Calculated properties

MACE-MPA-0 (machine-learned potential) predicts that tetragonal Pt2GeSi [P4mm, tetragonal] has a unit cell volume of 61.20 Å³, a number of atoms in the cell of 4 and a volume per atom of 15.30 Å³.
vdW-DF3-opt2 gives beta-UO3 [P21] a unit cell volume of 608.8 Å³, a number of formula units Z of 10 and a volume per atom of 15.22 Å³.